DFT results

We ran DFT (r2SCAN) on Sn₅Ir₃La₂ (Cmc2₁) and found that its plasma energy ħω_p is 2.88 eV, its vF,rms is 3.60 ×10⁵ m/s, its interconnect figure of merit ρλ is 23.6 ×10⁻¹⁶ Ω m², its smallest intraband plasma frequency is 1.70 eV, its maximum plasma frequency is 4.23 eV and its ρλ along the most favorable axis is 11.9 ×10⁻¹⁶ Ω m².

We ran DFT (r2SCAN) on Fe₄ZrMg (F4̄3m) and found that its plasma energy ħω_p is 3.56 eV, its vF,rms is 2.57 ×10⁵ m/s, its interconnect figure of merit ρλ is 12.8 ×10⁻¹⁶ Ω m² and its transport spin polarization is 33 %.